r2SCAN+U run on TaTi5O12 (#12) finished: first-order pressure coefficient of the electronic gap = -9.6 meV/GPa, calculated band-gap deformation potential dE_g/d ln V = 2.20 eV, d ln M/d ln V = 0.39, inverse volume compressibility = 230 GPa
r2SCAN+rVV10 run on Sr2MgP2 (Cmc21) finished: first-order pressure coefficient of the electronic gap = -24.2 meV/GPa, calculated band-gap deformation potential dE_g/d ln V = 1.17 eV, calculated dE_g^dir/d ln V = 0.54 eV, inverse volume compressibility = 48.2 GPa